r²SCAN run on Y2Sc (C2/m) finished: ΔEf = 0.03 eV atom⁻¹
r²SCAN+rVV10 run on orthorhombic Sr3GaSb3 (Cmce, orthorhombic) finished: ΔEf = -1.06 eV atom⁻¹
r²SCAN run on CaF2 (P6/mmm) finished: ΔEf = -3.96 eV atom⁻¹; vs experiment: CaF2 (Fm-3m): formation enthalpy -1228 kJ/mol (298 K)
MS1 run on hexagonal SnCdSeTe (P63mc, hexagonal) (remark: doubtful: it includes the strain energy of another functional's geometry) finished: ΔEf = -0.28 eV atom⁻¹
r²SCAN run on orthorhombic SrLaO2Br (Cmcm, orthorhombic) finished: ΔEf = -3.17 eV atom⁻¹
r²SCAN run on monoclinic ZrTi2Pd4P4 (Pm, monoclinic) finished: ΔEf = -0.96 eV atom⁻¹
r²SCAN+U run on hexagonal Na2Ni3O7 (P63/m, hexagonal) finished: ΔEf = -1.07 eV atom⁻¹
GGA-PBEsol run on tetragonal K2HgSiS4 (I-42m, tetragonal) finished: ΔEf = -0.79 eV atom⁻¹
GGA-PBEsol run on tetragonal CsKPdH4 (I-4m2, tetragonal) finished: ΔEf = -0.30 eV atom⁻¹
r²SCAN run on tetragonal Fe3CoPd12 (P4/mmm, tetragonal) finished: ΔEf = -0.11 eV atom⁻¹
r²SCAN run on BaAl2Si2O8 (P21/c) finished: ΔEf = -3.28 eV atom⁻¹; vs experiment: BaAl2Si2O8 (phase not stated): formation enthalpy -4222.1 kJ/mol (298 K)
GGA-PBEsol run on tetragonal CoPt8 (I4/mmm, tetragonal) finished: ΔEf = -0.03 eV atom⁻¹
MACE-MPA-0 (machine-learned potential) run on Ba2IrZnSe6 (Fm-3m) finished: ΔEf = -0.80 eV atom⁻¹
r²SCAN+rVV10 run on monoclinic KPuGeSe4 (P21, monoclinic) finished: ΔEf = -1.22 eV atom⁻¹
r²SCAN+rVV10 run on orthorhombic indium monosulfide (Immm, orthorhombic) finished: ΔEf = -0.69 eV atom⁻¹; vs experiment: InS (Pnnm): formation enthalpy -133.9 kJ/mol (298 K)
BEEF-vdW run on monoclinic CdSn5Te5S (Cm, monoclinic) (remark: doubtful: it includes the strain energy of another functional's geometry) finished: ΔEf = -0.31 eV atom⁻¹